DFT results

Crystal	Space group	System	expt.	Functional	Remark	Heat of formation [eV per atom]
Zr₂₅Pd₃Ge₁₂	C2	spin polarization neglected	-	DFT-r2SCAN	-	-0.78
K₂PrBr₅	Pnma	-	-	r²SCAN+rVV10	-	-2.13
Ag₅IO₆ (pentasilver orthoperiodate)	R-3c	-	-	rVV10	-	-0.28
zinc-blende InSb	F-43m	-	formation enthalpy -30.5 kJ/mol, or -0.158 eV/atom (zincblende, 300 K)	HSE06+D3	-	-0.12
Sc₂NiZnSi₂	Pmm2	-	-	BLYP	doubtful: it includes the strain energy of another functional's geometry	-0.55
KWCl₆ (potassium hexachlorotungstate(V))	C2/c	-	KWCl6 (phase not stated): formation enthalpy -996 kJ/mol, or -1.29 eV/atom (single crystal)	r²SCAN+U+rVV10	-	-1.33
La2PtZn4Ge3	P-4m2	-	-	DFT-r2SCAN	-	-0.63
AgSeO₄	P-1	-	-	DFT-r2SCAN	-	-0.47
EuMgGa₃	I-4m2	-	-	DFT-r2SCAN	-	-0.50
RbCe₂Se₃	P6₃/mmc	-	-	r²SCAN+rVV10	-	-2.04
Sr₂HfIrO₆	C2/m	-	-	DFT-r2SCAN	-	-2.74
Pd₉Au₂Ag	P4/mmm	-	-	PET-OMAD-S (machine-learned potential)	-	-0.03